{"compound": "SnP2O7", "space_group": "P21/c, no. 14", "method": "r2SCAN", "highest phonon frequency [cm-1]": 1274, "highest longitudinal phonon frequency at gamma [cm-1]": 1274, "mean phonon frequency [cm-1]": 525, "Debye temperature of the mean phonon frequency [K]": 1007, "widest phonon gap [cm-1]": 236, "zero point energy [meV/atom]": 97.7}
{"compound": "GaRhY", "space_group": "Pnma, no. 62", "method": "r2SCAN", "resistivity times mean free path along worst axis [×10⁻¹⁶ Ω m²]": 23.8}
{"compound": "Ir3YB2", "space_group": "P6/mmm, no. 191", "method": "r2SCAN", "bulk modulus [GPa]": 264}
{"compound": "AgZrMgSc", "space_group": "P4mm, no. 99", "method": "r2SCAN", "mean Bader charge (Sc) [e]": 1.25, "mean Bader charge (Mg) [e]": 1.11, "mean Bader charge (Zr) [e]": -0.89, "mean Bader charge (Ag) [e]": -1.47}
{"compound": "MnPbAg2Cl6", "space_group": "R-3, no. 148", "method": "HSE06", "lattice constant a [Å]": 6.845, "lattice constant c [Å]": 19.71, "density [g/cm³]": 4.302, "mean distance to the nearest neighbour [Å]": 2.607, "shortest distance between two atoms [Å]": 2.556}
{"compound": "InGaZnO4", "space_group": "P2/m", "system": "Al on Ga's site next to a vacancy of Ga, an ordered alloy", "method": "HSE06", "remark": "Al_Ga–v_Ga can rearrange into a lower defect", "transition level above valence band (-2/-3) [eV]": 1.67, "transition level below conduction band (-2/-3) [eV]": 1.32}
{"compound": "InGaAs (In content 75%)/GaAsSb (Sb content 81.25%) interface (substrate: AlAs0.25Sb0.75(001))", "method": "HSE06 + spin-orbit coupling", "electron barrier from the first layer into the second [eV]": 0.672, "hole barrier from the first layer into the second [eV]": -0.476, "calculated first layer's gap [eV]": 0.319, "calculated second layer's gap [eV]": 0.515}
{"compound": "CoMn2Ge", "space_group": "F-43m, no. 216", "system": "+0.75% uniaxial strain along [001]", "method": "CHGNet 0.3.0 (machine-learned potential)", "lowest optical phonon at the zone centre (negative if imaginary) [cm⁻¹]": -36.61}
{"compound": "RuGd6Cl10", "space_group": "P-1, no. 2", "method": "HSE06", "calculated least direct gap [eV]": 0.73}
{"compound": "ordered BaRh2Sb1.5As0.5", "space_group": "P-4m2, no. 115", "method": "r2SCAN", "density [g/cm³]": 8.31}
{"compound": "TiTeSe2S2", "space_group": "P-1, no. 2", "system": "+1.2% biaxial strain in the (100) plane", "method": "optPBE-vdW", "volume [Å³ per atom]": 25.3}
{"compound": "Rb2Co(H2P2O7)2·2H2O", "space_group": "P-1, no. 2", "method": "r2SCAN+U", "energy above hull [meV/atom]": 0.0, "density [g/cm³]": 2.77}